First-principles data

When the neutral K self-interstitial (K_{i}) in orthorhombic Cu2K4AsSb (space group Amm2) (32-atom cell) is calculated with r2SCAN, the maximum host-atom displacement is 1.362 angstrom.